crystal	space group	case	theory	remark	result
YScIn2	P4/mmm, tetragonal	-	r²SCAN	-	permittivity at 633 nm (ε1) 5.0; permittivity at 633 nm (ε2) 18
Ge7Si9	P1, triclinic	mobile holes (h⁺)	r2SCAN with spin–orbit coupling	The undoped crystal's own electrons and holes change the coefficient by 10 μV/K or more up to 10¹⁹ per cm³ at 900 K, and the second set's often at heavier doping and lower temperature too. Those values hang on the gap, and on giving electrons and holes the same relaxation time. r2SCAN usually makes a gap too narrow. HSE06 gives these bands a gap of 1.00 eV	highest power factor over relaxation time (with a coefficient of at least 100 microvolt per K, 300 K) 10 ×10¹⁰ W/(m K² s)
B1 AlN	-	oxygen-for-nitrogen substitution	DD-RSH-CAM	-	transition level above valence band (+1/-1) 5.98 eV; transition level below conduction band (+1/-1) 0.80 eV
Sr2ScAlO5	Ima2, orthorhombic	-	r²SCAN	-	refractive indices for light polarised (along a) 1.823; refractive indices for light polarised (along b) 1.905; refractive indices for light polarised (along c) 1.886
Ba2SnGe	P21/m	-	r²SCAN	-	unscreened plasma energy of free electrons 1.74 eV; least unscreened plasma energy over polarisations 0.81 eV; lowest plasmon 10.07 eV; sunlight absorbed by an opaque piece 60 %; daylight through a 10 nm film 32 %; width of hyperbolic range 0.00 eV
Na4FeIn3O8	R-3m, rhombohedral	-	r2SCAN+U	-	electron mass (in the ab plane) 0.65 m_e; electron mass (along c) 1.3 m_e
FeOsTe4	P2/m, monoclinic	-	r²SCAN	-	electron density of states mass 2.6 m_e; effective density of conduction states at 300 K 1e+20 per cm³; distance to the next conduction band 0.16 eV; hole mass 0.49 m_e; hole density of states mass 0.76 m_e; effective density of valence states at 300 K 1.7e+19 per cm³
SrNiZn2Ga	Imm2	-	r²SCAN	-	quadrupole coupling size (Ni) 4.11 MHz; highest NQR line (Ni) 2.31 MHz; field gradient Vzz (Ga) 3.95 ×10²¹ V/m²; field gradient's asymmetry (Ga) 0.43; quadrupole coupling size (Ga) 16.4 MHz; highest NQR line (Ga) 8.42 MHz
vertical CF/MoSi2N4 heterostructure of monolayers	-	-	HSE06 with r2SCAN's spin-orbit shift	-	calculated lower sheet's gap 2.40 eV; calculated upper sheet's gap 4.91 eV
CsTi2Cl7	P21/m, monoclinic	temperature: 300 K	r2SCAN+U+rVV10	-	median speed (heat carriers along the worst direction) 1.1 km/s; median lifetime (heat carriers along the worst direction) 7.2 ps
CoSeI	Pmmn, orthorhombic	-	r2SCAN+rVV10	-	energy of formation -0.24 eV/atom
Ag5AsSe6	C2/m, monoclinic	-	HSE06	-	calculated band gap 0.00 eV
CsMo3Te3	P63/m, hexagonal	-	r2SCAN+rVV10	-	reflectance (450 nm) 41 %; reflectance (550 nm) 39 %; reflectance (633 nm) 36 %; reflectance (650 nm) 36 %
CeMnInCl6	P-31c	-	r2SCAN+U+rVV10	-	electron density of states mass 34 m_e; effective density of conduction states at 300 K 5e+21 per cm³; distance to the next conduction band of its spin 0.00 eV; distance to the conduction bottom of the other spin 0.79 eV; hole density of states mass 25 m_e; effective density of valence states at 300 K 3.1e+21 per cm³
NaLiInBr3	P21/m, monoclinic	-	r2SCAN+rVV10	-	calculated band gap 3.34 eV
LuCuO2	R-3m, rhombohedral	-	TPSS	doubtful	hole mass (harmonic mean over directions) 1.788 m_e